Simulation summary

With PBEsol, we obtain for Sn₃Ge₄Si₃ [Imm2] a unit cell volume of 504.2 Å³, a number of formula units Z of 2 and a volume per atom of 25.21 Å³. With r2SCAN, we obtain for Sb₃Te₄ [Cmmm] a unit cell volume of 473.4 Å³ and a number of formula units Z of 2. Calculations on Mn₂PdO₆ [C2/m] with r²SCAN+U+rVV10 yield a cell volume V of 194.2 Å³, a number of formula units Z of 2 and a volume per atom of 10.79 Å³. Calculations on TaZnBi [I4/mmm] with HSE06 yield a volume of the conventional unit cell (Z = 4) of 250.1 Å³.